DFT results

tetragonal NpP<sub>2</sub> in P4/nmm, tetragonal was studied in DFT-HSE06 (remark: another spin order may be lower), where its magnetic moment per formula unit equals 3.07 μB. PtMn2 in Immm was studied in rSCAN (remark: not the ground state), where its total magnetic moment per formula unit equals 8.59 μB. Within r2SCAN+rVV10, Ta7S12 in C2/m (remark: the magnetic order is undecided) is found to have a total magnetic moment of 0.00 μB per formula unit. Within MS1, tetragonal Nb<sub>2</sub>MnFeIr<sub>2</sub>Al<sub>2</sub> in P-4m2, tetragonal (remark: another spin order may be lower) is found to have a total magnetic moment of 0.96 μB/formula unit. Fe3Al2Si3 in P-1 was studied in DFT-r2SCAN, where its net moment equals 0.00 μB/formula unit. orthorhombic CsEuMnO<sub>3</sub> in Cmcm, orthorhombic was studied in r2SCAN+U, where its total spin moment per formula unit equals 0.00 μB. Within PBEsol+U+SOC, tetragonal AmOCl in P4/nmm, tetragonal is found to have a total magnetic moment of 5.58 μB per formula unit. Within DFT-r2SCAN, monoclinic Nd<sub>2</sub>V<sub>2</sub>O<sub>4</sub>(SeO<sub>3</sub>)<sub>4</sub>·H<sub>2</sub>O in C2/c, monoclinic (remark: 4f moments left out) is found to have a total spin moment of 0.00 μB/formula unit.